Calculated properties

When MoSi2-type Zr2Pd in I4/mmm is calculated with r²SCAN (remark: without LO-TO splitting), the highest phonon wavenumber at q = 0 (without LO–TO splitting) is 229 cm⁻¹.